DFT results

## SrN₂ in I4/mmm, #139
HSE06 results
electron mass in the lightest direction: 0.20 m_e
electron mass in the heaviest direction: 1.0 m_e
electron density of states mass: 0.97 m_e
effective density of conduction states at 300 K: 2.4e+19 per cm³
hole mass: 1.1 m_e
hole mass in the lightest direction: 1.0 m_e

## CdIn2SnAs4 in I-42m
HSE06+SOC results
electron mass in the lightest direction: 0.027 m_e
electron mass in the heaviest direction: 0.030 m_e
electron density of states mass: 0.024 m_e
effective density of conduction states at 300 K: 9.5e+16 per cm³
hole mass: 0.44 m_e
hole mass in the lightest direction: 0.39 m_e